With r2SCAN, we obtain for the 121Sb nuclear gamma resonance (NGR) spectrum of AgPd₄Sb in C2/m, No. 12 a Sb isomer shift δ (vs. InSb) of 1.01 mm/s, an antimony nuclear quadrupole coupling e²Qq of -2.61 mm/s, a Sb-site Vzz of 5.94 ×10²¹ V/m² and a Sb-site field-gradient asymmetry parameter of 0.27.

Calculations on N₂PUZr in P3m1, No. 156 with HSE06 yield a max. abs. magnetic moment per U atom (within atomic spheres) of 0.82 Bohr magnetons.

Calculations on CuInMg₂Se₄ in Cm, No. 8 with r2SCAN+SOC (remark: The undoped crystal's own electrons and holes change the coefficient by 10 μV/K or more up to 10¹⁸ per cm³ at 300 K, up to 10¹⁹ at 600 K and up to 10²⁰ at 900 K, and the second set's often at heavier doping and lower temperature too. Those values, of which some even have their sign reversed, hang on the gap, and on giving electrons and holes the same relaxation time. r2SCAN usually makes a gap too narrow. HSE06 gives these bands a gap of 1.02 eV) yield an undoped Seebeck coefficient α at 300 K (scattering rate ∝ DOS) of -390 uV/K, an undoped Seebeck coefficient α at 600 K (scattering rate ∝ DOS) of -187 uV/K and an undoped Seebeck coefficient α at 900 K (scattering rate ∝ DOS) of -130 uV/K.

With r2SCAN+rVV10, we obtain for RhSb3S8 in R-3m (at 300 K) (remark: metallic, and in good metals electrons carry most of the heat; the lattice part leaves out scattering by electrons, so may be too high) a κL ∥ a (within one 100 nm grain) of 5.3 W m⁻¹ K⁻¹, a phonon thermal conductivity in the b direction inside one 100 nm grain of 5.3 W m⁻¹ K⁻¹ and an intragranular κ_lat along the c axis (grain size 100 nm) of 0.80 W m⁻¹ K⁻¹.

Calculations on Dy₂Mo₂O₇ pyrochlore (u: 3.3, double counting: following, bands: pbesol, kelvin: 600) with PBEsol+DMFT at 600 K with U = 3.3 eV (remark: 4f levels left out) yield a smaller of the magnetic-ion shares of the valence and conduction band edge states in DMFT, taken as 0 when no gap exists or a wide band sets it of 0.00 %.

Calculations on a film of NdGa₂(0001) on SiO₂(110) (I4̄2d) with r2SCAN+rVV10 yield a shortest distance across the interface of 2.36 Å.

Calculations on C₂CaRu₂ in Fddd, No. 70 with PBEsol yield a lowest ω_opt(Γ) (< 0 if imaginary) of 93.91 cm^-1, a dimensionless electron–phonon coupling λel-ph of 0.221 and an average distance an electron travels between collisions at 300 K of 10.97 nm.

With r2SCAN, we obtain for Pt₉SbSn₂ in P4/mmm, No. 123 an electronic DOS at the Fermi energy of 0.28 per eV per atom.

With r2SCAN, we obtain for the (0 0 1) surface plane of In₅IrY in P4/mmm, No. 123 (outermost layer YIn, subsurface 2 In) an E_vac − EF of 3.6 eV.

Calculations on a substitutional molybdenum impurity at the silicon site (site 5 of 5) in 15R-carborundum (doped with 20% molybdenum) with LDA (VWN) yield a computed HOMO-LUMO energy gap ΔEHL of 0.000 eV.

Calculations on CoCuGaPt in F4̄3m, No. 216 with r2SCAN yield an unscreened Drude plasma energy of 5.49 eV, a lowest bulk plasmon energy of 14.57 eV, a negative of the ratio of the real to the imaginary part of the permittivity at 633 nm of 0.70, a solar energy absorption of an opaque layer of 33 %, a T_vis of a 10 nm film of 31 % and a mean imaginary dielectric constant ε₂ due to interband transitions at wavelengths of 800 to 2500 nm of 46.

With r2SCAN, we obtain for CaO₆Ru₂ in Pnma, No. 62 (T = 300 K) a 50% quantile of the κL-weighted phonon frequency distribution for a 100 nm grain size of 93 cm^-1 and a 90% quantile of the κL-weighted phonon frequency distribution for a 100 nm grain size of 255 cm^-1.